Calculated properties

| compound | symmetry | method | unit cell volume (6 atoms) [Å³] |
|---|---|---|---|
| LaPoF | P63/mmc, #194 | r2SCAN meta-GGA | 152.8 |